DFT results

* uvarovite (Ca3Cr2Si3O12): r²SCAN+U site magnetic moment (max.) 2.46 Bohr magnetons, magnetization 0.00 T, energy change from FM to the most stable non-FM ordering -1 meV per magnetic atom
* 1T-VSe2 [P-3m1]: r²SCAN (remark: the magnetic order is undecided) site magnetic moment (max.) 1.25 Bohr magnetons, magnetization 0.19 T, magnitude of the spin polarisation of the Fermi-level density of states 82 %, energy change from FM to the most stable non-FM ordering 2 meV per magnetic atom
* Th4AuBi2As [P4/mmm, No. 123]: r²SCAN+rVV10 site magnetic moment (max.) 0.25 Bohr magnetons, magnetization 0.00 T, magnitude of the spin polarisation of the Fermi-level density of states 0.00 %, energy change from FM to the most stable non-FM ordering -13 meV per magnetic atom
* FeCo3C2 [Pm, No. 6]: r²SCAN site magnetic moment (max.) 2.21 Bohr magnetons, magnetization 0.00 T, magnitude of the spin polarisation of the Fermi-level density of states 0.00 %, energy change from FM to the most stable non-FM ordering -10 meV per magnetic atom